When Rb3LiI4 (Pm-3m) is calculated with PBEsol (remark: doubtful: the cell and its end members may not have kept one structure), the RbI–LiI mixing energy (Fm-3m endmembers as reference) is 95.54 meV/atom.